Computed values

| formula | symmetry | method | remark | result |
|---|---|---|---|---|
| RuTaO5 | Cc | DFT-r2SCAN | - | volume of the unit cell (28 atoms) 318.1 Å³ |
| RuMoN2 | R-3m | PET-OMat-S (machine-learned potential) | - | volume of the unit cell (hexagonal axes) 117.9 Å³; number of atoms in the cell 12 |
| Cd2SSe | R3m | DFT-PBEsol | - | volume of the unit cell (hexagonal axes, 12 atoms) 317.7 Å³; volume per atom 26.48 Å³ |
| Hf3Ru4Al | Pmmm | DFT-PBEsol | - | volume of the unit cell 125.8 Å³; number of atoms in the cell 8; volume per atom 15.73 Å³ |
| Ni2In-type Mg2Sn | P63/mmc | DFT (LDA) | - | volume of the unit cell (6 atoms) 139.2 Å³ |
| WMoCo3Al3 | Pmm2 | DFT-PBEsol | doubtful: it relaxed to a cell whose proportions differ from the given one's by over 8% | volume of the unit cell (8 atoms) 102.9 Å³ |
| Mn2Fe7Si3 | P3m1 | DFT-r2SCAN | - | volume of the unit cell 135.0 Å³; number of atoms in the cell 12 |
| Sc2GeSb2Te7 | P-3m1 | DFT (LDA) | - | volume of the unit cell (12 atoms) 342.6 Å³; volume per atom 28.55 Å³ |
| Pa4Ta4N11 | Pm | DFT-r2SCAN | - | volume of the unit cell 247.8 Å³; number of atoms in the cell 19 |
| Sc12AlSe16 | I-43m | DFT-r2SCAN | - | volume of the unit cell 1284 Å³; number of atoms in the cell 58 |
| Sr2LiCuP2 | Pmm2 | HISS+SOC | - | volume of the unit cell 258.1 Å³; number of atoms in the cell 12 |
| PbFeF5 | C2/c | r²SCAN+U | - | volume of the unit cell 447.4 Å³; number of atoms in the cell 28 |
| Ti6TaAlC4 | P-6m2 | HISS | - | volume of the unit cell 150.6 Å³; number of formula units Z 1 |
| B2AsSb | R3m | PBEsol+D3 | - | volume of the unit cell (hexagonal axes) 185.5 Å³; number of formula units Z 3 |
| lead titanate (PbTiO3) | Amm2 | DFT (LDA) | - | volume of the unit cell (10 atoms) 119.3 Å³; volume per atom 11.93 Å³ |
| Na6Li2Hg | P4/nmm | DFT-r2SCAN | - | volume of the unit cell (Z = 2) 545.2 Å³; volume per atom 30.29 Å³ |
| IrSb | P63/mmc | r²SCAN+rVV10 | - | volume of the unit cell 77.40 Å³; number of formula units Z 2 |
| RbCsMgCl4 | I4mm | PET-OMat-S (machine-learned potential) | - | volume of the unit cell (14 atoms) 439.7 Å³ |
| CdZnO2 | P3m1 | PBE+D4 | - | volume of the unit cell 57.03 Å³; number of formula units Z 1 |
| SnCd3S4 | Pm | TM | - | volume of the unit cell (Z = 1) 200.8 Å³ |
| Bi2STeF2 | P3m1 | optB88-vdW | - | volume of the unit cell 146.4 Å³; number of formula units Z 1 |
| Ru2NiAl3 | P4/mmm | MS-B86bl | - | volume of the unit cell (6 atoms) 77.53 Å³ |
| cobalt metaborate (CoB2O4) | C2/c | r²SCAN+U | - | volume of the unit cell (Z = 4) 220.6 Å³ |
| Ge4Sn2S3Te3 | P3m1 | DFT-r2SCAN | - | volume of the unit cell 311.9 Å³; number of atoms in the cell 12; volume per atom 25.99 Å³ |